First-principles data

Zn5In2S8 in I-4m2 | r²SCAN | magnetic moment: 0.00 μ_B/atom
TiSnO4 in Cmm2 | r2SCAN+rVV10 | magnetic moment: 0.00 μ_B/atom
GeSb4Se4 in R-3m, rhombohedral | r2SCAN+D4 | magnetic moment: 0.00 μ_B/atom
Sc6MnNi in Aea2, orthorhombic | r²SCAN | magnetic moment: 0.00 μ_B/atom
Cu2Co2PtNi in P4/mmm, tetragonal, +1% isotropic strain within the (001) plane | DFT-LDA | magnetic moment: 0.65 μ_B/atom
double perovskite Sr2EuSbO6 | r²SCAN | magnetic moment: 0.60 μ_B/atom
Mn3Sn2 in Pnma, orthorhombic, -0.75% isotropic strain within the (001) plane | HSE12 | magnetic moment: 2.55 μ_B/atom
KNpPuCl6 in P-31c, trigonal | r2SCAN+rVV10 | magnetic moment: 1.11 μ_B/atom
ZrTaFe in Imma | r²SCAN | magnetic moment: 0.00 μ_B/atom
alpha-Sr2VO4 in I4/mmm, tetragonal | r2SCAN+SOC | magnetic moment: 0.14 μ_B/atom
K2Ti2O5 in C2/m, monoclinic | HSE | magnetic moment: 0.00 μ_B/atom
Nb3TeBr4Cl3 in P3m1, trigonal | r2SCAN+rVV10 | magnetic moment: 0.00 μ_B/atom
Na3Ni2O5 in P-1 | r2SCAN+U | magnetic moment: 0.00 μ_B/atom
Ti3Ru in Fm-3m, cubic | BEEF-vdW | magnetic moment: 0.60 μ_B/atom
Nb2Mo4O17 in P-1 | r²SCAN | magnetic moment: 0.00 μ_B/atom
HfFe4Zn2Ge in P4/mmm | GGA-PBEsol (remark: doubtful: it relaxed to a cell whose proportions differ from the given one's by over 8%) | magnetic moment: 0.42 μ_B/atom